DFT results

DFT-r2SCAN run on Mg6MnN5 (space group P6_3/mcm) finished: average spin moment per Mn atom including induced moments = 2 Bohr magnetons
r2SCAN+rVV10 run on I4_1md NbP(101)/P-3m1 MgAl2C2(0001) (remark: this method failed a lab check: work of separation) finished: interface separation energy = 1.57 J/m2
HSE06+D3(BJ) run on Hg3Sb2Br2 (space group P-1) (remark: doubtful: the gap is so narrow that the bands may be inverted) finished: average electron effective mass = 0.12 mₑ
DFT-r2SCAN run on SrMgAl2Ge2 (space group P-3m1) finished: plasma frequency = 5.70 eV, v_F,rms = 9.74 ×10⁵ m/s, interconnect figure of merit ρλ = 16.4 ×10⁻¹⁶ Ω m², min. plasma freq. = 2.49 eV, maximum Drude plasma frequency = 6.76 eV, electrical resistivity times electron mean free path (ρ·λ) for transport along the best axis = 12.2 ×10⁻¹⁶ Ω m²
DFT-r2SCAN run on Pt5TlSi (space group P4/mmm) finished: room-temperature resistivity = 18 μΩ-cm
DFT-r2SCAN run on 2H-CaGe2, (0001) slab, terminated by half a layer of Ca over Ge finished: averaged surface energy E_surf = 1.03 J/m2, azimuthally averaged mean surface stress (tensile > 0) = 0.2 N/m
DFT-r2SCAN run on La3Rh2Ag2Ge4 (space group Immm) finished: mean net atomic charge of La from Bader analysis = 1.55 e, mean net atomic charge of Rh from Bader analysis = -0.68 e, mean net atomic charge of Ag from Bader analysis = -0.68 e, mean net atomic charge of Ge from Bader analysis = -0.48 e
DFT-r2SCAN run on RuIr3Si2 (space group Pmc2_1) finished: calculated bandgap energy = 0.0 eV
DFT-r2SCAN run on NiPtAu2Sn6 (space group P2_1/c) finished: calculated SOC-corrected band gap = 0.00 eV
DFT-PBEsol run on In7P2As4Sb (space group R3m) finished: lowest zone-center optical phonon frequency (negative if imaginary) = 22.85 cm^-1, average κ_L at 300 K = 10.29 W/m-K, phonon thermal conductivity perpendicular to the c-axis at 300 K = 11.08 W/m-K, c-axis lattice thermal conductivity at 300 K = 8.718 W/m-K, κ_l,avg (300 K, no isotope scattering) = 10.32 W/m-K
DFT-r2SCAN run on ZrNiZn11 (space group C2/m) finished: Im ε_inter at ħω = 0.5 eV = 78, Im ε_inter at ħω = 0.75 eV = 61, Im ε_inter at ħω = 1 eV = 41, Im ε_inter at ħω = 1.25 eV = 29, Im ε_inter at ħω = 1.5 eV = 20, Im ε_inter at ħω = 2 eV = 20
DFT-r2SCAN run on Sc3IrAg2 (space group Cmmm) finished: L* value = 70, colour parameter a* = 6, b* = 13, CIELAB chroma C* = 15
DFT-HSE06 run on Li2Hg(HF2)F4 (space group C2/m) finished: calculated bandgap energy = 2.3 eV
r2SCAN+rVV10 run on a-Nb–La–O (18.8 at.% Nb, 13.6 at.% La and 67.5 at.% O) (remark: a learned potential made the glass; this method failed its lab check; its conductivities tend to be low) finished: thermal conductivity (Allen-Feldman, 600 K) = 0.780 W/m-K
DFT-r2SCAN run on Sr2InGa3Al4 (space group P-4m2) finished: PDOS(E_F) of strontium 4d orbitals per eV per atom of Sr = 0.18, PDOS(E_F) of indium 5s orbitals per eV per atom of In = 0.053, PDOS(E_F) of indium 5p orbitals per eV per atom of In = 0.16, PDOS(E_F) of gallium 4s orbitals per eV per atom of Ga = 0.048, PDOS(E_F) of gallium 4p orbitals per eV per atom of Ga = 0.20, PDOS(E_F) of aluminum 3p orbitals per eV per atom of Al = 0.16
DFT-r2SCAN run on ZrInSn (space group Cmcm) finished: elastic stiffness C11 = 148 GPa, elastic stiffness C12 = 59.5 GPa, elastic stiffness C13 = 88.2 GPa, elastic stiffness C22 = 125 GPa, elastic stiffness C23 = 47.2 GPa, elastic stiffness C33 = 168 GPa
r2SCAN+rVV10 run on Cu(111) on Sc2Si2O7(110) (thortveitite structure) finished: equilibrium interfacial distance d_0 = 2.08 Å
r2SCAN shifted to the HSE06 gap run on Ca2GeP2 (space group P2_1/c) finished: calculated offset of the absorption onset above the band gap = 0.27 eV, direct absorption edge (α = 10 μm⁻¹) = 1.74 eV, optical absorption coefficient for vertical transitions at a wavelength of 589 nm = 27 per μm, photovoltaic efficiency limit of a 0.5 μm film from direct optical transitions = 23.6 %
DFT-r2SCAN run on Zn2FeH6 (space group Fm-3m) (remark: doubtful) finished: directionally averaged hole effective mass (harmonic mean) = 7.619 mₑ
r2SCAN+U and HSE06 run on KMnCl3 (space group P4/mbm) finished: static k value = 13
GW (G0W0 from r2SCAN) run on SnSb2Te4 (space group R-3m) finished: calculated bandgap energy = 0.5 eV
DFT-PBEsol run on Y4Ru2Ag, (0001) film, about 8 Å thick, orientation given in the ordered crystal's axes, with erbium in place of the outermost yttrium finished: vacuum work function = 2.7 eV
DFT-r2SCAN run on AgCoSe4 (space group P2/m) finished: mean net atomic charge of Ag from Bader analysis = 0.40 e, mean net atomic charge of Co from Bader analysis = 0.58 e, mean net atomic charge of Se from Bader analysis = -0.24 e
DFT-r2SCAN run on Co3Ir2 (space group C2/m) finished: relative change in magnetic moment per unit volumetric strain, (dM/M)/(dV/V) = 1.36, bulk modulus under hydrostatic loading = 207 GPa
r2SCAN+rVV10 run on P6_3/mmc Ta4AlC3(0001)/F-43m GaSb(110) finished: minimum distance across the interface d_min = 2.58 Å, interface dipole = 0.688 eV
DFT-r2SCAN run on MgCuAu6 (space group P4/mmm) finished: volume-normalized absorption cross section of a small nanosphere in water (400–700 nm) = 27 μm²/μm³, volume-normalized absorption cross section of a small nanosphere in water (700–1350 nm) = 1.3 μm²/μm³
DFT-r2SCAN run on SrZrSi3O9 (space group P-6c2), at T = 300 K finished: phononic part of the thermal conductivity = 3.1 W/m-K, lattice thermal conductivity κ_pure of isotopically pure material = 3.1 W/m-K, κ_ph with boundary scattering for 100 nm grains = 2.4 W/m-K, lattice component of thermal diffusivity = 1.6 mm²/s, C_V per unit volume = 2.00 MJ/(m³ K), heat-capacity-weighted mean anharmonic linewidth relative to frequency (%) = 1.8
DFT-r2SCAN run on Ca2Ir2Ga3Al (space group Cm) finished: DOS(E_F) = 0.47 per eV per atom
r2SCAN+U run on Ca2Cu3O4Br2 (space group I4/mmm) finished: net magnetization = 0.1 Bohr magnetons per atom
DFT-HSE06 run on FeSnAl (space group I4mm), using the FeGaAl cell parameters finished: net magnetization = 0.3 Bohr magnetons per atom
the study of adsorption in HSE06+D4 (starting from r2SCAN's structures) run on Ta3Ge (space group P42/n), (110) surface finished: HSE06-D4 E_ad of H = -1.09 eV, HSE06-D4 E_ad of N = -1.98 eV, difference in adsorption energies ΔE_ads(H) − ΔE_ads(N) from D4-corrected HSE06 = 0.90 eV
DFT-r2SCAN run on Fe6NiGa2 (space group Immm) finished: net magnetization = 1.8 Bohr magnetons per atom